Computed values

BaSbF₅ (Pbcm, No. 57)
functional: r²SCAN
minimum Sb–F interatomic distance: 1.99 Å
minimum Ba–F interatomic distance: 2.66 Å

wurtz-stannite Cu₂CdSiSe₄, copper-on-cadmium antisite defect (Cu_Cd), in the growth environment that most promotes this defect
functional: r2SCAN with HSE06 band edges
ΔEf(q = 0) with the Fermi energy at the VBM: 0.81 eV
ΔEf(q = -1) with the Fermi energy at the VBM: 0.88 eV

Mg₂Cd₂Te₃Se (C2, No. 5)
functional: r2SCAN+rVV10
stiffness matrix element C46: -0.1 GPa

CsCl-type DyAl
functional: r²SCAN
shear modulus μ: 39 GPa
Young's modulus E: 98 GPa